Calculated properties

Task: estimate the r²SCAN result for Pr2Ta2O7Cl2 (space group C2/m).
Answer: static dielectric constant ε0 25.0

Q: What does r²SCAN+rVV10 shifted to the HSE06 gap give for K2USn2S6 (space group C2/m)?
A: The refractive index along c* at a wavelength of 589 nm is 2.37, the n (E ∥ a, λ = 589 nm) is 4.01 and the refractive index at 589 nm for light polarized along b is 4.38.

Q: What does r²SCAN-L give for L21 NbRu2Al?
A: The calculated energy gap is 0.00 eV.

Q: What does r²SCAN+rVV10 shifted to the HSE06 gap give for K3AgZr2Se6 (space group C2/m)?
A: The calculated onset–gap separation (E_onset − E_gap) is 0.15 eV, the direct-transition absorption onset at α = 10 × 10⁴ cm⁻¹ is 2.20 eV, the optical absorption coefficient for vertical transitions at a wavelength of 589 nm is 0.57 per μm and the ideal solar cell efficiency for a 0.5 μm thick absorber with direct absorption only is 19.1 %.

Task: estimate the r²SCAN+U result for MgNi2O3 (space group P-3m1).
Answer: mean atomic volume 9.2 Å³ per atom

Q: What does r²SCAN give for Y2PtCu (space group Pmc2_1)?
A: The Vzz at the Cu nucleus is -4.26 ×10²¹ V/m², the electric field gradient asymmetry η at the copper nucleus is 0.75, the Cu quadrupolar coupling constant CQ (absolute value) is 22.6 MHz and the highest Cu NQR frequency is 12.3 MHz.

Q: What does r²SCAN+U give for MgVP2O7 (space group P-1)?
A: The net magnetization is 0.00 Bohr magnetons per atom.

Task: estimate the r²SCAN+rVV10 result for hexagonal cadmium telluride.
Answer: single-axis rms displacement u_rms (Cd, 0 K) 0.049 Å and single-axis rms displacement u_rms (Te, 0 K) 0.043 Å